According to r2SCAN+U, by a search for non-collinear orders, Mo<sub>2</sub>Fe<sub>4</sub>O<sub>9</sub> (space group P-1, #2) has a net magnetic moment (non-collinear calculation) of 6.16 μB per formula unit.